- YbPdAl2 (Cmcm): r2SCAN meta-GGA first-neighbor distance r(Pd–Al) 2.56 Å, first-neighbor distance r(Yb–Pd) 2.81 Å
- ordered MoTe0.5Se1.5 (Pm): r2SCAN+rVV10 first-neighbor distance r(Mo–Se) 2.49 Å, first-neighbor distance r(Mo–Te) 2.81 Å
- Ti3B4 (Immm): r2SCAN meta-GGA shortest B–B bond length 1.77 Å, first-neighbor distance r(Ti–B) 2.32 Å
- C7H8CdN4O5S (P21): r2SCAN+rVV10 first-neighbor distance r(O–H) 0.98 Å, first-neighbor distance r(C–H) 1.08 Å, first-neighbor distance r(C–N) 1.30 Å, shortest C–C bond length 1.39 Å, first-neighbor distance r(O–S) 1.46 Å, first-neighbor distance r(Cd–O) 2.29 Å
- Ba2AuScO6 (R-3m): r2SCAN meta-GGA first-neighbor distance r(Au–O) 1.99 Å, first-neighbor distance r(Sc–O) 2.02 Å, first-neighbor distance r(Ba–O) 2.86 Å
- Ti4Mo2C3Sb3 (C2/c): r2SCAN meta-GGA first-neighbor distance r(Mo–C) 2.11 Å, first-neighbor distance r(Ti–C) 2.14 Å, first-neighbor distance r(Ti–Sb) 2.83 Å
- C6H10BaNiO11 (Cc): r2SCAN+U+rVV10 first-neighbor distance r(H–O) 0.98 Å, first-neighbor distance r(H–C) 1.09 Å, first-neighbor distance r(C–O) 1.25 Å, first-neighbor distance r(Ni–O) 2.00 Å, first-neighbor distance r(Ba–O) 2.71 Å
- LiSnI4 (C2/m): r2SCAN+rVV10 first-neighbor distance r(Li–I) 2.94 Å, first-neighbor distance r(Sn–I) 2.96 Å
- Rb2IrBr5Cl (I4mm): r2SCAN+rVV10 first-neighbor distance r(Ir–Cl) 2.35 Å, first-neighbor distance r(Ir–Br) 2.47 Å, first-neighbor distance r(Rb–Br) 3.61 Å
- FrLiF2 (C2/c): r2SCAN meta-GGA first-neighbor distance r(Li–F) 1.84 Å, first-neighbor distance r(Fr–F) 3.02 Å
- NbW2MoS8 (Pmm2): r2SCAN+rVV10 first-neighbor distance r(W–S) 2.40 Å, first-neighbor distance r(Mo–S) 2.41 Å, first-neighbor distance r(Nb–S) 2.44 Å
- YPt2GaGe (P4/nmm): r2SCAN meta-GGA first-neighbor distance r(Pt–Ga) 2.44 Å, first-neighbor distance r(Pt–Ge) 2.51 Å, first-neighbor distance r(Y–Pt) 3.20 Å
- Ag2Zn3Al2 (C2/m): r2SCAN meta-GGA shortest Zn–Zn bond length 2.65 Å, first-neighbor distance r(Ag–Al) 2.67 Å
- EuAgTiO4 (Pbcm): r2SCAN meta-GGA first-neighbor distance r(Ti–O) 1.77 Å, first-neighbor distance r(Eu–O) 2.27 Å, first-neighbor distance r(Ag–O) 2.30 Å
- Y2RuSnSi (C2/m): r2SCAN meta-GGA first-neighbor distance r(Ru–Si) 2.39 Å, first-neighbor distance r(Ru–Sn) 2.82 Å, first-neighbor distance r(Y–Si) 2.92 Å, first-neighbor distance r(Y–Ru) 2.97 Å
- Sc5Ru4Ga (P4/mmm): r2SCAN meta-GGA first-neighbor distance r(Sc–Ru) 2.70 Å, first-neighbor distance r(Sc–Ga) 2.91 Å